Formula & Space group & Functional & Result \\
\hline
BiInSb2S6 & R3m & LDA & volume of the conventional unit cell (hexagonal axes, 30 atoms) 686.0 Å³ \\
Pd$_8$Sn$_3$PbGe$_4$ & #8 & GGA-PBE & volume of the conventional unit cell 600.4 Å³; number of atoms in the cell 32 \\